ottemannite (Sn<sub>2</sub>S<sub>3</sub>) in Pnma (uniaxially strained by +1.5% along [010], zero transverse strain) was studied in PET-MAD-S 1.6 (machine-learned potential), where its lowest optical phonon at the zone centre (negative if imaginary) equals 27.39 cm⁻¹.
monoclinic CdHgZn<sub>2</sub>S<sub>4</sub> in Cm (at 2 GPa) was studied in Stillinger-Weber (force field), where its lowest optical phonon at the zone centre (negative if imaginary) equals 71.50 cm⁻¹.
orthorhombic BaCuSi<sub>2</sub> in Cmcm was studied in PET-OMat-S (machine-learned potential), where its lowest optical phonon at the zone centre (negative if imaginary) equals -78.52 cm⁻¹.
hexagonal PdIn in P6/mmm was studied in r2SCAN meta-GGA, where its lowest optical phonon at the zone centre (negative if imaginary) equals 66.86 cm⁻¹, its resistivity from phonons at 300 K (in the basal plane) equals 30.98 μΩ cm, its resistivity from phonons at 300 K (along c) equals 4.977 μΩ cm, its electron-phonon coupling constant λ equals 0.324 and its electrons' mean free path at 300 K equals 12.87 nm.
Within r2SCAN meta-GGA, gurimite (Ba<sub>3</sub>V<sub>2</sub>O<sub>8</sub>) is found to have a lowest optical phonon at the zone centre (negative if imaginary) of 40.88 cm⁻¹, a mean electronic relative permittivity of 3.680, a long-wavelength refractive index (mean over directions) of 1.918 and a birefringence (extraordinary less ordinary index) of 0.011.
Within DFT (PBEsol), Pb4SSe2Te in P4mm is found to have a lowest optical phonon at the zone centre (negative if imaginary) of -44.48 cm⁻¹.
Within r2SCAN meta-GGA, Ca6InGaO2 in Fm-3m is found to have a lowest optical phonon at the zone centre (negative if imaginary) of 45.83 cm⁻¹.
Within DFT (PBEsol), trigonal Ru<sub>2</sub>NiAl<sub>3</sub> in P-3m1 (at 7.5 GPa) is found to have a lowest optical phonon at the zone centre (negative if imaginary) of 196.5 cm⁻¹.
Within r2SCAN meta-GGA, tetragonal LiZn<sub>2</sub>GaSe<sub>4</sub> in I-42m is found to have a lowest optical phonon at the zone centre (negative if imaginary) of 75.29 cm⁻¹.
Within rVV10, Ba2ICl3 in Cm is found to have a lowest optical phonon at the zone centre (negative if imaginary) of 23.97 cm⁻¹.
cubic Ba<sub>3</sub>MgO in Pm-3m (+2% isotropic strain within the (001) plane) was studied in HSE06 hybrid DFT, where its lowest optical phonon at the zone centre (negative if imaginary) equals -74.50 cm⁻¹.
Within r2SCAN meta-GGA, orthorhombic Cd<sub>2</sub>HgSTe<sub>2</sub> in Imm2 is found to have a lowest optical phonon at the zone centre (negative if imaginary) of 18.13 cm⁻¹.